Computed values

According to r2SCAN, the 99Ru nuclear gamma resonance (NGR) spectrum of PdRu5Sc6 [Immm, No. 71] has an average isomer shift relative to Ru metal of -0.13 mm/s.

According to r2SCAN, the 99Ru nuclear gamma resonance (NGR) spectrum of Ru3CrTa6 [P2_1/m, No. 11] has an average isomer shift relative to Ru metal of 0.00 mm/s.

According to r2SCAN, the 99Ru nuclear gamma resonance (NGR) spectrum of Ru4HfY3 [P4/mmm, No. 123] has an average isomer shift relative to Ru metal of -0.17 mm/s.

According to r2SCAN, the 99Ru Mössbauer spectrum of Nb6Ru5Cu [Immm] has an average isomer shift relative to Ru metal of 0.09 mm/s.